Calculated properties

compound; space group; method; theoretical Kane energy parameter of the lowest vertical band-to-band transition [eV]
Ba2CaMoO6; Fm-3m; r2SCAN+rVV10; 0.00